Calculations on I4mm Pb2ZrTiO6(110) [perovskite (100)] on Pm-3m BaZrO3(100) with r2SCAN+rVV10 with HSE06 band edges yield a valence offset (film less substrate) of 0.704 eV.

With r2SCAN+rVV10, we obtain for MnPdTe6 (R-3) a mean Bader charge (Mn) of 0.71 e, a mean Bader charge (Pd) of -0.17 e and a mean Bader charge (Te) of -0.09 e.

Calculations on barium zinc fluoride (BaZnF<sub>4</sub>) (I4<sub>1</sub>/a) with r²SCAN yield an energy above hull of 47 meV/atom, a cohesive energy of 4.53 eV/atom and a density of 4.64 g/cm³.

Calculations on Rb<sub>2</sub>KTbF<sub>6</sub> (P2<sub>1</sub>/c) with r²SCAN yield a volume of 19.9 Å³ per atom.

Calculations on Cu2MnGeS4 (Pmn21) with r2SCAN and PBEsol+U yield a static dielectric constant of 10.5.

With r2SCAN+rVV10, we obtain for La(0001) (P6<sub>3</sub>/mmc)/Nb<sub>5</sub>Se<sub>4</sub>(110) (I4/m) a work of separation of 1.95 J/m², a shortest distance across of 2.94 Å and a contact potential of -0.414 eV.

With r²SCAN, we obtain for a neutral oxygen interstitial defect (O<sub>i</sub>) in CaAu<sub>2</sub> (Imma) (supercell size: 24 atoms) a density of states within about 0.4 eV of the Fermi level of 0.275 states/eV per atom.

With r2SCAN+rVV10, we obtain for RbYHgI<sub>6</sub> (P312) a field gradient Vzz (Rb) of -0.65 ×10²¹ V/m², a field gradient's asymmetry (Rb) of 0.00, a quadrupole coupling size (Rb) of 2.11 MHz, a highest NQR line (Rb) of 1.05 MHz, a field gradient Vzz (Y) of -0.46 ×10²¹ V/m² and a field gradient's asymmetry (Y) of 0.00.

With r2SCAN+U, we obtain for magnesium chromate (MgCrO<sub>4</sub>) (Cmcm) a formation energy of -2.21 eV per atom. Experiment gives MgCrO4 (phase not stated) a formation enthalpy of -321.1 kcal/mol (298 K).

With HSE, we obtain for a fluorine-on-selenium substitution (F<sub>Se</sub>) in AuAlSe<sub>2</sub> (Ibam) a transition level above valence band (+1/-1) of 0.62 eV and a transition level below conduction band (+1/-1) of 1.41 eV.

With PBEsol+DMFT, we obtain for ε-FeSi-type nickel monosilicide (-2.4% strain applied along the [001] axis) a largest lasting moment of a d shell in the paramagnet of 0.024 μB, a largest instantaneous moment of a d shell of 0.963 μB and a mass enhancement of the quasiparticles of 1.113.

With r²SCAN, we obtain for Na<sub>3</sub>MoO<sub>4</sub>Cl (P4/nmm) a highest phonon frequency of 920 cm-1, a highest longitudinal phonon frequency at gamma of 920 cm-1, a mean phonon frequency of 295 cm-1, a Debye temperature of the mean phonon frequency of 567 K, a widest phonon gap of 426 cm-1 and a zero point energy of 54.9 meV/atom.

With r2SCAN+rVV10, we obtain for Ba<sub>2</sub>AlHF<sub>6</sub> (Pnma) a magnetic moment of 0.00 μB per atom.

Calculations on V on Sn's site in MgHgSn2P4 (I-4) (site 2d at 0 0.5 0.75) with r2SCAN+rVV10 with HSE06 band edges yield a zero phonon line (hole capture at charge -1) of 0.75 eV, a relaxation energy (hole capture at charge -1) of 0.11 eV, an emission peak if radiative (hole capture at charge -1) of 0.64 eV and an emission width at 300 K (hole capture at charge -1) of 0.18 eV.

Calculations on a dilute oxygen-on-boron substitution (O<sub>B</sub>) in IrPdB (Fdd2) with r²SCAN yield a heat of solution at saturation of 5.67 eV and a change of volume of 2.7 Å³ per solute atom.

Calculations on La<sub>2</sub>Fe<sub>2</sub>I (P6<sub>3</sub>/mmc) with r2SCAN+rVV10 yield a states at Fermi level with spin-orbit coupling of 0.37 per eV per atom.